First-principles data

compound, symmetry, method, unit-cell volume (hexagonal axes) [Å³], number of formula units Z, volume per atom [Å³]
Cd4SSe2Te, R3m, r2SCAN+SOC, 706.1, 3, 29.42